Simulation summary

Calculations on the (100) surface of Zr2TaSi2 in P4/mbm (13.7 Å film) with TM (remark: doubtful: it includes the strain energy of another functional's geometry) yield an E$_{surf}$ of 2.98 J/m2.
With DFT (r2SCAN), we obtain for AlNi$_{8}$As$_{2}$ in Immm an unscreened Drude ħω_p of 3.55 eV, a minimum principal-axis bare plasma energy ħω_p,min of 2.84 eV, an energy of the lowest-lying plasmon of 18.99 eV, a Q$_{LSP}$ (−ε′/ε″) at 633 nm of 0.41, an absorptance averaged over the solar spectrum in the opaque limit of 38 % and a VLT (10 nm film) of 29 %.